| formula | space group | theory | remark | result |
|---|---|---|---|---|
| Na2OsF7 | P21/c | r²SCAN | the magnetic order is undecided | net magnetic moment 0.5 μB/formula unit |
| chromium monosilicide (CrSi) | Pm-3m | HSE06 | another spin order may be lower | total spin moment 2.02 μB/formula unit |
| Ni21P6Sn2 | Fm-3m | r²SCAN | - | total moment μ_tot 0.00 μB per formula unit |
| KUCuSe3 | Cmcm | HSE06 | - | net moment per formula unit 2.00 μB |
| HfMgRh2 | P4/mmm | r²SCAN | - | magnetic moment per formula unit 0.00 μB |
| Mg2MoO8Sc2W | C2/m | HISS | not the ground state; doubtful: a reported test of magnetic order or of stability may not show what is said of it | magnetic moment 0.00 μB per formula unit |
| beryllium diboride (BeB2) | Cmcm | r2SCAN+rVV10 | - | magnetic moment 0.00 μB per formula unit |
| CdSe4TeZn4 | Imm2 | r²SCAN | - | magnetic moment per formula unit 0.00 μB |
| CoPtW2 | Pmmm | LAK | another spin order may be lower | net magnetic moment 1.29 μB/formula unit |
| HfTc2Zr | Fm-3m | r²SCAN | - | total moment μ_tot 0.00 μB per formula unit |
| fct iron platinum | - | LDA (VWN) | - | magnetic moment 3.14 μB per formula unit |
| Cl8Ga2PbU | P2/m | r2SCAN+rVV10 | - | net moment per formula unit 2.00 μB |